| Formula | Symmetry | Method | Result | measured |
|---|---|---|---|---|
| monoclinic Rb2K3PuO6 | C2/m, #12 | r2SCAN+U | convex hull distance ΔE_hull 11 meV atom⁻¹; theoretical density 4.54 g/cm³ | - |
| Cu2CdGeSe2S2 | C2 | DFT (r2SCAN) | convex hull distance ΔE_hull 12 meV atom⁻¹; crystal binding energy relative to isolated atoms 3.43 eV/atom; theoretical density 5.19 g/cm³ | - |
| triclinic MgCo4(P2O7)4 | P1, #1 | r2SCAN+U | convex hull distance ΔE_hull 106 meV atom⁻¹; theoretical density 3.41 g/cm³ | - |
| hexagonal K3Bi | P63cm, #185 | r2SCAN+rVV10 | convex hull distance ΔE_hull 0.0 meV atom⁻¹; crystal binding energy relative to isolated atoms 1.84 eV/atom; theoretical density 3.08 g/cm³; formation energy per atom including spin-orbit coupling -0.500 eV/atom | K3Bi (P63/mmc): formation enthalpy = -226.4 kJ/mol; K3Bi (hexagonal, P63/mmc): density = 2.98 g/cm³ (calculated (X-ray) density) |
| CH3LaO7S | P43 | r2SCAN+rVV10 | convex hull distance ΔE_hull 29 meV atom⁻¹; crystal binding energy relative to isolated atoms 5.06 eV/atom; theoretical density 3.50 g/cm³ | - |
| monoclinic Na3GdBr6 | P21/c, #14 | r2SCAN+rVV10 | convex hull distance ΔE_hull 19 meV atom⁻¹; crystal binding energy relative to isolated atoms 3.57 eV/atom; theoretical density 4.05 g/cm³ | - |
| monoclinic InSbSeS2 | P21/m, #11 | r2SCAN+rVV10 | convex hull distance ΔE_hull 123 meV atom⁻¹; crystal binding energy relative to isolated atoms 3.28 eV/atom; theoretical density 4.80 g/cm³; formation energy per atom including spin-orbit coupling -0.412 eV/atom | - |
| trigonal Ba3SrNb2O9 | P-3m1, #164 | DFT (r2SCAN) | convex hull distance ΔE_hull 8 meV atom⁻¹; crystal binding energy relative to isolated atoms 6.27 eV/atom; theoretical density 5.86 g/cm³ | - |
| CuCrF5 | C2/m | r2SCAN+U | convex hull distance ΔE_hull 37 meV atom⁻¹; theoretical density 3.88 g/cm³ | - |
| rhombohedral KNa(BH4)2 | R-3m, #166 | DFT (r2SCAN) | convex hull distance ΔE_hull 1 meV atom⁻¹; crystal binding energy relative to isolated atoms 3.17 eV/atom; theoretical density 1.24 g/cm³ | - |
| trigonal LiGaSiF6 | P312, #149 | DFT (r2SCAN) | convex hull distance ΔE_hull 73 meV atom⁻¹; crystal binding energy relative to isolated atoms 4.58 eV/atom; theoretical density 3.00 g/cm³ | - |
| Bi24B2O39 | P1 | DFT (r2SCAN) | convex hull distance ΔE_hull 35 meV atom⁻¹; crystal binding energy relative to isolated atoms 4.10 eV/atom; theoretical density 9.00 g/cm³; formation energy per atom including spin-orbit coupling -1.206 eV/atom | - |
| Rb2CeNpS4 | P2/m | r2SCAN+rVV10 | convex hull distance ΔE_hull 0.0 meV atom⁻¹; crystal binding energy relative to isolated atoms 4.93 eV/atom; theoretical density 4.82 g/cm³ | - |
| LiIn5Cl6 | C2/m | r2SCAN+rVV10 | convex hull distance ΔE_hull 52 meV atom⁻¹; crystal binding energy relative to isolated atoms 3.04 eV/atom; theoretical density 4.13 g/cm³ | - |
| monoclinic InRhCl6 | C2, #5 | r2SCAN+rVV10 | convex hull distance ΔE_hull 0.0 meV atom⁻¹; crystal binding energy relative to isolated atoms 3.25 eV/atom; theoretical density 3.71 g/cm³ | - |
| cubic NbFeRuGa | F-43m, #216 | DFT (r2SCAN) | convex hull distance ΔE_hull 98 meV atom⁻¹; crystal binding energy relative to isolated atoms 5.37 eV/atom; theoretical density 9.62 g/cm³ | - |
| monoclinic Cs2Mn(SO4)F3 | P21/c, #14 | r2SCAN+U | convex hull distance ΔE_hull 0.0 meV atom⁻¹; theoretical density 3.94 g/cm³ | - |
| triclinic TlAuVCl6 | P1, #1 | r2SCAN+U+rVV10 | convex hull distance ΔE_hull 106 meV atom⁻¹; theoretical density 4.64 g/cm³; formation energy per atom including spin-orbit coupling -0.947 eV/atom | - |
| YCuZrS4 | Imma | DFT (r2SCAN) | convex hull distance ΔE_hull 8 meV atom⁻¹; crystal binding energy relative to isolated atoms 5.33 eV/atom; theoretical density 4.06 g/cm³ | - |
| cubic Cs2PbBr6 | Fm-3m, #225 | r2SCAN+rVV10 | convex hull distance ΔE_hull 2 meV atom⁻¹; crystal binding energy relative to isolated atoms 2.82 eV/atom; theoretical density 4.94 g/cm³; formation energy per atom including spin-orbit coupling -1.297 eV/atom | - |
| monoclinic Na3ReO4(OH)2 | P21/m, #11 | DFT (r2SCAN) | convex hull distance ΔE_hull 0.0 meV atom⁻¹; crystal binding energy relative to isolated atoms 4.44 eV/atom; theoretical density 4.25 g/cm³; formation energy per atom including spin-orbit coupling -1.727 eV/atom | - |
| monoclinic C9H6BrNO | C2/c, #15 | r2SCAN+rVV10 | convex hull distance ΔE_hull 292 meV atom⁻¹; crystal binding energy relative to isolated atoms 5.23 eV/atom; theoretical density 1.97 g/cm³ | - |
| SrAgPaS4 | Imma | r2SCAN+rVV10 | convex hull distance ΔE_hull 27 meV atom⁻¹; crystal binding energy relative to isolated atoms 5.08 eV/atom; theoretical density 5.40 g/cm³; formation energy per atom including spin-orbit coupling -1.614 eV/atom | - |
| Rb2HgPdI6 | I4/mmm | r2SCAN+rVV10 | convex hull distance ΔE_hull 35 meV atom⁻¹; crystal binding energy relative to isolated atoms 2.40 eV/atom; theoretical density 5.15 g/cm³; formation energy per atom including spin-orbit coupling -0.836 eV/atom | - |
| orthorhombic AgInTeS4 | Imma, #74 | DFT (r2SCAN) | convex hull distance ΔE_hull 35 meV atom⁻¹; crystal binding energy relative to isolated atoms 3.06 eV/atom; theoretical density 4.79 g/cm³; formation energy per atom including spin-orbit coupling -0.287 eV/atom | - |
| orthorhombic Hg(NO3)I | Pnma, #62 | r2SCAN+rVV10 | convex hull distance ΔE_hull 0.0 meV atom⁻¹; crystal binding energy relative to isolated atoms 2.97 eV/atom; theoretical density 5.41 g/cm³; formation energy per atom including spin-orbit coupling -0.373 eV/atom | - |
| monoclinic Sr2MnTaO6 | P21/c, #14 | r2SCAN+U | convex hull distance ΔE_hull 0.0 meV atom⁻¹; theoretical density 6.71 g/cm³; formation energy per atom including spin-orbit coupling -3.092 eV/atom | - |
| hexagonal Na3Sr3BiSb2 | P-62m, #189 | r2SCAN+rVV10 | convex hull distance ΔE_hull 0.0 meV atom⁻¹; crystal binding energy relative to isolated atoms 2.92 eV/atom; theoretical density 4.54 g/cm³; formation energy per atom including spin-orbit coupling -0.987 eV/atom | - |
| tetragonal Li2YbVF8 | I-4, #82 | r2SCAN+U | convex hull distance ΔE_hull 49 meV atom⁻¹; theoretical density 5.10 g/cm³; formation energy per atom including spin-orbit coupling -3.466 eV/atom | - |
| C12H30N4O4 | P-1 | r2SCAN+rVV10 | convex hull distance ΔE_hull 61 meV atom⁻¹; crystal binding energy relative to isolated atoms 4.25 eV/atom; theoretical density 1.29 g/cm³ | - |
| orthorhombic Na3Ba2SrAs2P | Amm2, #38 | r2SCAN+rVV10 | convex hull distance ΔE_hull 9 meV atom⁻¹; crystal binding energy relative to isolated atoms 3.21 eV/atom; theoretical density 4.00 g/cm³ | - |
| monoclinic Rb2CrO3 | C2/c, #15 | r2SCAN+U | convex hull distance ΔE_hull 12 meV atom⁻¹; theoretical density 4.41 g/cm³ | - |